DFT results

Nb2Pd [Fmmm] / OFR2 / volume of the unit cell (Z = 4): 197.7 Å³
WMoSTe3 [P3m1] / optB88-vdW / conventional cell volume: 149.1 Å³ / number of atoms in the cell: 6 / volume per atom: 24.85 Å³
Fe2Ir7MnNi2 [Cmm2] / PET-OMat-S (machine-learned potential) / conventional cell volume (Z = 4): 639.8 Å³
Cl2Hg3Se2 [I213] / GGA-PBEsol / conventional cell volume (Z = 4): 748.4 Å³ / volume per atom: 26.73 Å³
β-MgAgSb [P4/nmm] / GGA-PBEsol / unit cell volume: 130.2 Å³ / number of atoms in the cell: 6 / volume per atom: 21.69 Å³
Ba4CdMg [P4/mmm] / HISS / unit cell volume: 298.6 Å³ / number of atoms in the cell: 6
AlAs3In4P2 [R3m] / PET-OMAD-S (machine-learned potential) / cell volume V (hexagonal axes, 30 atoms): 779.4 Å³
GeIrPtSi [Pm] / GGA-PBE / unit cell volume: 125.2 Å³ / number of formula units Z: 2 / volume per atom: 15.65 Å³